Simulation summary

With r2SCAN meta-GGA, we obtain for recoil-free γ-ray resonance absorption by europium-151 in Ru₂EuP₂ (No. 139) a europium isomer shift referenced to EuF₃ of -9.9 mm/s, a Eu quadrupole coupling constant of -10.87 mm/s, an electric field gradient V_zz at Eu of -8.65 ×10²¹ V/m² and an asymmetry parameter η of the Eu EFG tensor of 0.00.

With r²SCAN+rVV10, we obtain for recoil-free γ-ray resonance absorption by europium-151 in EuRb₂Br₅ (No. 62) a europium isomer shift referenced to EuF₃ of -2.9 mm/s.